r²SCAN+rVV10 run on Bi2In2K (#187) finished: cell volume V = 187.6 Å³, number of formula units Z = 1
SevenNet-l3i5 (machine-learned potential) run on AuLi2Sb (#216) finished: cell volume = 290.6 Å³, number of formula units Z = 4
rVV10 run on COS (R3m) finished: volume of the unit cell (hexagonal axes, 9 atoms) = 181.8 Å³
vdW-DF-C09 run on AsGeNb (#129) finished: conventional cell volume (6 atoms) = 102.4 Å³, volume per atom = 17.06 Å³
r2SCAN run on Ga2RhV (#166) finished: volume of the conventional unit cell (hexagonal axes, Z = 39) = 2293 Å³
r2SCAN run on GeSi3 (#187) finished: unit cell volume = 165.5 Å³, number of formula units Z = 2
r2SCAN run on ordered PdIn0.75Al0.25 (#146) finished: volume of the conventional unit cell (hexagonal axes) = 409.2 Å³, number of atoms in the cell = 24
r2SCAN run on AlLi2MnS4 (#10) finished: cell volume V (Z = 1) = 129.0 Å³, volume per atom = 16.12 Å³
PBE run on BaCaO6Zr2 (#123) finished: cell volume V = 146.0 Å³, number of formula units Z = 1
PBEsol run on Mg2Au4Se5S3 (P1) finished: volume of the conventional unit cell = 288.3 Å³, number of formula units Z = 1
PBEsol run on TaNbRu2 (Imma) finished: unit cell volume = 247.7 Å³, number of formula units Z = 4
PBEsol run on InO4Sn (#119) finished: conventional cell volume = 173.5 Å³, number of atoms in the cell = 12
SCAN run on cubic CsGeI3 finished: conventional cell volume = 206.2 Å³, number of atoms in the cell = 5, volume per atom = 41.25 Å³
PBE run on Ba3GeS5 (#62) finished: cell volume = 1020 Å³, number of formula units Z = 4, volume per atom = 28.34 Å³
LDA run on Bi2CdK2Sr (#115) finished: volume of the unit cell (Z = 1) = 211.4 Å³, volume per atom = 35.24 Å³
MACE-MPA-0 (machine-learned potential) run on LaV2CoIr (Cmcm) (remark: doubtful: it relaxed to a cell whose proportions differ from the given one's by over 8%) finished: cell volume V (20 atoms) = 355.8 Å³
r2SCAN run on GeLi2S2Se2Zn (#5) finished: unit-cell volume (16 atoms) = 340.3 Å³
LDA run on CGe8Si3 (#156) finished: conventional cell volume (12 atoms) = 236.6 Å³, volume per atom = 19.71 Å³
HSE06 run on ordered In0.5Ga0.5S (#11) finished: unit cell volume = 233.0 Å³, number of atoms in the cell = 8
PBEsol run on CuInPd2 (#123) finished: unit cell volume = 59.78 Å³, number of atoms in the cell = 4, volume per atom = 14.95 Å³
PBE run on Ni10Si2Sm (#129) finished: volume of the unit cell (Z = 2) = 314.6 Å³
AM05 run on fluorite-type PtSn2 (#225) finished: volume of the conventional unit cell (12 atoms) = 267.8 Å³
r2SCAN run on Pr2Ru3Ge5 (Ibam) finished: cell volume V = 734.4 Å³, number of atoms in the cell = 40
r²SCAN+rVV10 run on Rb2PoBr2Cl4 (I4/m) finished: unit cell volume (18 atoms) = 572.4 Å³, volume per atom = 31.80 Å³
r2SCAN run on CLiNS (#12) finished: conventional cell volume = 270.4 Å³, number of formula units Z = 4, volume per atom = 16.90 Å³
r²SCAN+rVV10 run on La2GeCl2 (C2/m) finished: unit cell volume = 580.2 Å³, number of formula units Z = 4
r²SCAN+rVV10 run on Bi4CaTi3 (#69) finished: unit cell volume (64 atoms) = 1537 Å³, volume per atom = 24.01 Å³
PBEsol+D3 run on CuK4RbSb2 (#166) finished: unit-cell volume (hexagonal axes) = 817.5 Å³, number of formula units Z = 3
AM05 run on CCu4SrTe (#160) finished: volume of the conventional unit cell (hexagonal axes) = 342.0 Å³, number of formula units Z = 3, volume per atom = 16.29 Å³
GFN1-xTB (tight binding) run on S3SeW2 (#10) (remark: doubtful: it relaxed to a cell whose proportions differ from the given one's by over 8%) finished: volume of the conventional unit cell = 209.6 Å³, number of formula units Z = 2
HSE06 run on InO4RbScTl (#10) finished: cell volume (8 atoms) = 121.0 Å³
MACE-MPA-0 (machine-learned potential) run on CaGeSr (#129) finished: cell volume V = 190.7 Å³, number of atoms in the cell = 6